Computed values

PdWV6 in Pmmm, No. 47 was studied in PBEsol, where its unit cell volume (8 atoms) equals 107.3 Å³.
Within LDA, NiAs-type CuSn in P63/mmc, No. 194 is found to have a unit cell volume of 71.03 Å³ and a number of formula units Z of 2.
C4H11NO2Se in Pmn21 was studied in r2SCAN+D3(BJ), where its unit cell volume equals 331.8 Å³, its number of formula units Z equals 2 and its volume per atom equals 8.731 Å³.
Within optPBE-vdW, AlPt2MgSc in I-4m2, No. 119 is found to have a unit cell volume of 182.9 Å³ and a number of atoms in the cell of 10.
Na2CoHfO4 in C2/m was studied in PBEsol, where its unit cell volume equals 180.2 Å³, its number of atoms in the cell equals 16 and its volume per atom equals 11.26 Å³.
Within MACE-MPA-0 (machine-learned potential), BaCu3O4 in Cmmm is found to have a unit cell volume (Z = 2) of 250.2 Å³.
Al2AgTi in P-6m2, No. 187 was studied in LDA, where its unit cell volume equals 62.39 Å³, its number of atoms in the cell equals 4 and its volume per atom equals 15.60 Å³.
Within PBE, Sc2PBrCl2 in P4/mmm is found to have a unit cell volume (Z = 1) of 143.6 Å³.
Within PBEsol, ZnMg4Se5 in I-4m2, No. 119 is found to have a unit cell volume (20 atoms) of 507.3 Å³ and a volume per atom of 25.37 Å³.
PbIr in Cmcm, No. 63 was studied in HSE06, where its unit cell volume equals 165.3 Å³, its number of formula units Z equals 4 and its volume per atom equals 20.67 Å³.
Ga5Mg in P-6m2, No. 187 was studied in LDA, where its unit cell volume equals 106.8 Å³ and its number of atoms in the cell equals 6.
NbAl3O7 in Cmcm, No. 63 was studied in r2SCAN+D3(BJ)-ATM, where its unit cell volume equals 541.3 Å³, its number of formula units Z equals 4 and its volume per atom equals 12.30 Å³.